Task: estimate the r2SCAN+rVV10 result for lanthanum ditelluride (LaTe$_{2}$) [Immm].
Answer: field gradient Vzz (La) -2.12 ×10²¹ V/m², field gradient's asymmetry (La) 0.80, quadrupole coupling size (La) 10.6 MHz and highest NQR line (La) 2.11 MHz

Q: What does DFT (LDA) give for Sn2Cd2S2TeSe [Pmm2]?
A: The computed band gap is 0.00 eV.

Task: estimate the r2SCAN+U result for Y3CoO6 [Cmc21].
Answer: volume 13.3 Å³ per atom

Task: estimate the DFT-r2SCAN result for La2Pd4Al5 [Fmmm].
Answer: resistivity times mean free path along worst axis 32.6 ×10⁻¹⁶ Ω m²

Task: estimate the BLYP result for cubic pyrochlore Cd$_{2}$Re$_{2}$O$_{7}$.
Answer: computed band gap 0.00 eV
As measured, it has a band gap of 0 eV (pyrochlore, a metal, no gap).

Task: estimate the DFT-HSE06 result for Mg$_{8}$ZnN$_{6}$ [P6$_{3}$/mcm].
Answer: electronic permittivity 4.91, refractive index 2.22, birefringence 0.104, reflectance below the gap 0.143 and electronic polarisability 25.1 Å³ per formula unit

Q: What does DFT-r2SCAN give for ScRhZn$_{11}$ [C2/m]?
A: The unscreened plasma energy of free electrons is 4.45 eV, the least unscreened plasma energy over polarisations is 4.30 eV, the lowest plasmon is 12.70 eV, the plasmonic quality −ε1/ε2 at 633 nm is 0.34, the sunlight absorbed by an opaque piece is 34 % and the daylight through a 10 nm film is 24 %.

Task: estimate the HSE06 with spin–orbit coupling result for hole-type charge carriers in ScAlCO [R$\bar{3}$m].
Answer: Seebeck coefficient at 300 K (doping 1e+18 per cm³) 546 μV/K, Seebeck coefficient at 300 K (doping 1e+19 per cm³) 349 μV/K, Seebeck coefficient at 300 K (doping 1e+20 per cm³) 156 μV/K and Seebeck coefficient at 300 K (doping 1e+21 per cm³) 23 μV/K

Q: What does DFT-r2SCAN give for Ca$_{3}$AgAl$_{3}$Ge$_{2}$ [P$\bar{6}$2m]?
A: The plasma frequency is 2.67 eV, the rms Fermi velocity is 6.08 ×10⁵ m/s, the resistivity times mean free path is 43.0 ×10⁻¹⁶ Ω m², the lowest plasma frequency is 2.57 eV, the highest plasma frequency is 2.71 eV and the resistivity times mean free path along best axis is 41.8 ×10⁻¹⁶ Ω m².

Q: What does r2SCAN shifted to the HSE06 gap give for Ag$_{2}$Rh$_{2}$TiS$_{6}$ [C2/m]?
A: The computed onset above band gap is 0.52 eV, the onset of direct absorption at 10 per μm is 1.89 eV, the direct absorption at 589 nm is 37 per μm and the efficiency of an ideal solar cell 0.5 μm thick by direct absorption is 18.5 %.

Task: estimate the r2SCAN+rVV10 result for C$_{38}$H$_{8}$F$_{20}$Mo$_{2}$N$_{2}$O$_{8}$ [P$\bar{1}$].
Answer: formation energy -0.69 eV per atom

Q: What does DFT-r2SCAN give for ScGa$_{7}$N$_{8}$ [Cm] (at 600 K)?
A: The cubic forces at classical thermal displacements percent of harmonic is 20 and the four phonon percent of heat carrying phonons scattering is 9.

Q: What does r2SCAN+rVV10 give for a Hg$_{4}$SeS$_{3}$(010) slab [Pmn2$_{1}$] (terminated by Hg$_{2}$S$_{2}$ over Hg$_{2}$SeS)?
A: The tensile surface stress averaged over directions is 0.0 N/m.

Q: What does DFT-r2SCAN give for Ti2ReHg [P4/mmm]?
A: The volume is 16.7 Å³ per atom.

Q: What does GW (G0W0@r2SCAN) give for Y$_{3}$BiO$_{7}$ [P$\bar{1}$]?
A: The computed band gap is 3.57 eV.

Q: What does HSE06 with spin–orbit coupling give for SnGeTe$_{2}$ [R3m]?
A: The undoped conductivity over relaxation time (a, 300 K) is 0.92 ×10¹⁸ per Ω m s, the undoped conductivity over relaxation time (a, 600 K) is 4.0 ×10¹⁸ per Ω m s, the undoped conductivity over relaxation time (a, 900 K) is 8.7 ×10¹⁸ per Ω m s, the undoped conductivity over relaxation time (c, 300 K) is 0.75 ×10¹⁸ per Ω m s, the undoped conductivity over relaxation time (c, 600 K) is 3.2 ×10¹⁸ per Ω m s and the undoped conductivity over relaxation time (c, 900 K) is 6.9 ×10¹⁸ per Ω m s.